DFT results

HSE06 hybrid DFT predicts that AgBr8CeNa2 in P-1 has a computed band-gap energy of 1.2 eV.

r2SCAN meta-GGA gives Sr2Ag5Zn12 in R-3m a computed band-gap energy of 0.0 eV.

MS-PBEl gives CoNa5O2Se in P4/mmm a computed band-gap energy of 1.0 eV.

vdW-DF-cx gives Pb5STe4 in R-3m (+1.5% biaxial strain in the (11-20) plane) a computed band-gap energy of 0.6 eV.

HISS gives RhSc4Zr in P4/mmm a computed band-gap energy of 0.0 eV.

r2SCAN meta-GGA gives Cs2F5MoO in I4mm (-3.6% biaxial (001) strain at constant perpendicular cell length) a computed band-gap energy of 1.6 eV.

HSE06 hybrid DFT predicts that CdO7SbSnY in Imma has a computed band-gap energy of 3.7 eV.

r2SCAN+rVV10 gives C9H10N4O2S in P-1 a computed band-gap energy of 3.1 eV.

HSE06 hybrid DFT gives Al2AsGa4Sb5 in C2 a computed band-gap energy of 1.1 eV.

HSE06 hybrid DFT gives a substitutionally disordered alloy of Cr0.033B0.967As in F-43m a computed band-gap energy of 0.9 eV.

HISS gives C11b AlCr2 ((110) in-plane biaxial strain of -1.6%) a computed band-gap energy of 0.0 eV.

DFT (PBEsol) predicts that ordered NaGaSe0.5Te1.5 in Fmm2 has a computed band-gap energy of 0.4 eV.

GW (G0W0@r2SCAN) predicts that ordered Cd0.5Zn0.5Te in R3m has a computed band-gap energy of 1.8 eV.

HSE06 hybrid DFT gives Ag2HfSe5Sr2 in C2/m a computed band-gap energy of 1.0 eV.

WC gives ordered HgS0.25Te0.75 in P-43m ((001) in-plane biaxial strain of +1.5%) a computed band-gap energy of 0.0 eV.

r2SCAN0 gives K2O2 in Cmce a computed band-gap energy of 5.1 eV.

HSE06 hybrid DFT gives C13H10BrN3O in P-1 a computed band-gap energy of 4.1 eV.

HSE06 hybrid DFT gives CoFeRb2S4 in Fddd a computed band-gap energy of 1.4 eV.

r2SCAN+rVV10 predicts that C16H16O2 in P21/c has a computed band-gap energy of 1.1 eV.

GW (G0W0@r2SCAN) gives C3Si2 in C2/m a computed band-gap energy of 1.6 eV.

HSE06 hybrid DFT gives Cu6As2O6SeS in R3 (remark: doubtful: it relaxed to a cell whose proportions differ from the given one's by over 8%) a computed band-gap energy of 0.8 eV.

r2SCAN meta-GGA gives Y2SiSe in I41/amd a computed band-gap energy of 0.0 eV.

GW (G0W0@r2SCAN) predicts that SiSeS in P21/c (start: r²SCAN) has a computed band-gap energy of 4.5 eV.

HSE06 hybrid DFT gives Ca5N8Pu3 in R-3m a computed band-gap energy of 0.5 eV.

HSE06 hybrid DFT predicts that C14H14O2S2 in C2/c has a computed band-gap energy of 4.0 eV.

HSE06 hybrid DFT predicts that InSnBr3 in R3c has a computed band-gap energy of 3.6 eV.

HLE17 predicts that PbSSeSn in Cm has a computed band-gap energy of 1.4 eV.

an optimally tuned hybrid predicts that monoclinic ScOF in P21/c has a computed band-gap energy of 7.5 eV.

r2SCAN meta-GGA predicts that HfInO6Ta in P-31c has a computed band-gap energy of 3.6 eV.

HSEsol predicts that AuBaSn in P63/mmc ((11-20) in-plane biaxial strain of -0.75%) has a computed band-gap energy of 0.0 eV.

r2SCANh predicts that PbAgAsS4 in I-4 has a computed band-gap energy of 2.4 eV.

HSE06 hybrid DFT gives I6KRb5 in C2/m a computed band-gap energy of 4.9 eV.